DFT results

DFT (r2SCAN) predicts that a neutral Ru vacancy in Ru2Al3 in I4/mmm (Ru-rich) has a formation enthalpy of 2.62 eV.
DFT (r2SCAN) gives a neutral vacant Cd site in Cd$_2$B$_2$O$_5$ in No. 2 (Cd-rich regime) a formation enthalpy of 6.11 eV.
hybrid DFT (HSE06) predicts that a neutral As vacancy in Y5Ni2As in Fmmm (32-atom cell, from the pure elements) (remark: doubtful: it includes the strain energy of another functional's geometry) has a formation enthalpy of 3.93 eV.
DFT (LDA) gives a neutral vacant Hg site (site 1 of 3) in CdHg$_6$ZnS$_8$ in No. 111 (supercell size: 32 atoms, reference: pure elements) (remark: doubtful: it includes the strain energy of another functional's geometry) a formation enthalpy of 2.86 eV.
r2SCAN+rVV10 predicts that a neutral vacant Te site in stannite-type Cu$_2$CdSiTe$_4$ (Te-rich regime) has a formation enthalpy of 2.42 eV.
r2SCAN+rVV10 predicts that a neutral vacant F site in BiF$_5$ in No. 87 (Wyck. 8h, x/a = 0.1, y/b = 0.3, z/c = 0, F-rich chemical potentials) has a formation enthalpy of 1.92 eV.
DFT (PBEsol) gives a neutral Y vacancy (site 3 of 3) in Y5PdCu4 in P4/mmm (40-atom cell, from the pure elements) a formation enthalpy of 2.43 eV.
optB88-vdW gives a neutral Au-on-Bi antisite defect in Pd$_3$AuBi$_2$Sb$_6$ in No. 148 (supercell size: 48 atoms, reference: pure elements) (remark: doubtful: it includes the strain energy of another functional's geometry) a formation enthalpy of 0.23 eV.
r2SCAN+D3(BJ) gives a neutral Au vacancy (next to 1 Au and 2 Ge) in Ba2Au3Ge in Pmm2 (24-atom cell, from the pure elements) a formation enthalpy of 1.30 eV.
SevenNet-l3i5 (machine-learned potential) gives a neutral S vacancy (next to 1 Hg and 3 Zn) in Mg2HgZnS4 in P3m1 (32-atom cell, from the pure elements) a formation enthalpy of 2.08 eV.
PET-OMat-S+D3(BJ) (machine-learned potential) gives a neutral Sb vacancy (11-fold site) in Cs2Sb in Pnma (48-atom cell, Cs-rich) a formation enthalpy of 0.22 eV.
hybrid DFT (HSE06) predicts that a neutral vacant W site (site 6 of 6) in HfTiW$_{14}$ in No. 65 (supercell size: 32 atoms, reference: pure elements) (remark: doubtful: it includes the strain energy of another functional's geometry) has a formation enthalpy of 4.02 eV.
hybrid DFT (HSE06) gives the neutral Ti self-interstitial in TiSi$_7$C$_8$ in No. 8 (supercell size: 64 atoms, reference: pure elements) a formation enthalpy of 4.74 eV.
DFT (PBEsol) predicts that a neutral Hf-on-Ga antisite defect in LaHfAu$_2$Ga$_2$ in No. 38 (supercell size: 24 atoms, reference: pure elements) has a formation enthalpy of 2.00 eV.
r2SCAN+SOC predicts that a neutral vacant Ti site (site 2 of 4) in Ti$_6$InBi in No. 38 (supercell size: 32 atoms, reference: pure elements) (remark: doubtful: it includes the strain energy of another functional's geometry) has a formation enthalpy of 1.35 eV.
hybrid DFT (HSE06) gives a neutral vacant Pt site (next to 4 Mg and 8 Pt) in MgPt$_6$Bi in No. 123 (supercell size: 32 atoms, reference: pure elements) (remark: doubtful: it includes the strain energy of another functional's geometry) a formation enthalpy of 1.93 eV.